{"compound": "1:2 ordered perovskite Ba₃ZnTa₂O₉", "method": "r2SCAN shifted to the HSE06 gap", "direct optical absorption onset E_onset at 1 μm⁻¹ [eV]": 5.26, "calculated absorption onset relative to the band gap [eV]": 0.27, "direct optical absorption onset E_onset at 10 μm⁻¹ [eV]": 5.46, "absorption coefficient at 589 nm from direct transitions [per μm]": 0.00, "theoretical maximum power conversion efficiency of a 0.5 μm thick solar cell from direct absorption [%]": 0.0}
{"compound": "K4H3Br", "space_group": "P-3m1", "method": "r2SCAN+rVV10 shifted to the HSE06 gap", "direct optical absorption onset E_onset at 1 μm⁻¹ [eV]": 4.60, "calculated absorption onset relative to the band gap [eV]": 0.34, "direct optical absorption onset E_onset at 10 μm⁻¹ [eV]": 4.89, "absorption coefficient at 589 nm from direct transitions [per μm]": 0.00, "theoretical maximum power conversion efficiency of a 0.5 μm thick solar cell from direct absorption [%]": 0.0}
{"compound": "Cs2PbGeO4", "space_group": "Pmmn", "method": "r2SCAN shifted to the HSE06 gap+SOC", "direct optical absorption onset E_onset at 1 μm⁻¹ [eV]": 4.10, "calculated absorption onset relative to the band gap [eV]": 0.32, "direct optical absorption onset E_onset at 10 μm⁻¹ [eV]": 4.22, "absorption coefficient at 589 nm from direct transitions [per μm]": 0.00, "theoretical maximum power conversion efficiency of a 0.5 μm thick solar cell from direct absorption [%]": 0.0}
{"compound": "CuMgF5", "space_group": "C2/c", "method": "r2SCAN shifted to the HSE06 gap", "direct optical absorption onset E_onset at 1 μm⁻¹ [eV]": 3.64, "calculated absorption onset relative to the band gap [eV]": 0.09, "direct optical absorption onset E_onset at 10 μm⁻¹ [eV]": 3.98, "absorption coefficient at 589 nm from direct transitions [per μm]": 0.00, "theoretical maximum power conversion efficiency of a 0.5 μm thick solar cell from direct absorption [%]": 0.7}
{"compound": "AcSbO₂Se", "space_group": "Cmcm", "method": "r2SCAN shifted to the HSE06 gap", "direct optical absorption onset E_onset at 1 μm⁻¹ [eV]": 3.33, "calculated absorption onset relative to the band gap [eV]": 0.23, "direct optical absorption onset E_onset at 10 μm⁻¹ [eV]": 3.91, "absorption coefficient at 589 nm from direct transitions [per μm]": 0.00, "theoretical maximum power conversion efficiency of a 0.5 μm thick solar cell from direct absorption [%]": 2.0}
{"compound": "Ba₃FeO₄", "space_group": "R3̄c", "method": "r2SCAN+U shifted to the HSE06 gap", "direct optical absorption onset E_onset at 1 μm⁻¹ [eV]": 3.54, "calculated absorption onset relative to the band gap [eV]": 0.23, "direct optical absorption onset E_onset at 10 μm⁻¹ [eV]": 3.88, "absorption coefficient at 589 nm from direct transitions [per μm]": 0.00, "theoretical maximum power conversion efficiency of a 0.5 μm thick solar cell from direct absorption [%]": 1.2}
{"compound": "CsU₂O₄F₅", "space_group": "Cmcm", "method": "r2SCAN shifted to the HSE06 gap", "direct optical absorption onset E_onset at 1 μm⁻¹ [eV]": 5.23, "calculated absorption onset relative to the band gap [eV]": 0.25, "direct optical absorption onset E_onset at 10 μm⁻¹ [eV]": 6.24, "absorption coefficient at 589 nm from direct transitions [per μm]": 0.00, "theoretical maximum power conversion efficiency of a 0.5 μm thick solar cell from direct absorption [%]": 0.0}
{"compound": "Li₂Pb₉(P₄O₁₃)₂(P₂O₇)₂", "space_group": "P1̄", "method": "r2SCAN shifted to the HSE06 gap", "direct optical absorption onset E_onset at 1 μm⁻¹ [eV]": 5.45, "calculated absorption onset relative to the band gap [eV]": 0.17, "direct optical absorption onset E_onset at 10 μm⁻¹ [eV]": 6.10, "absorption coefficient at 589 nm from direct transitions [per μm]": 0.00, "theoretical maximum power conversion efficiency of a 0.5 μm thick solar cell from direct absorption [%]": 0.0}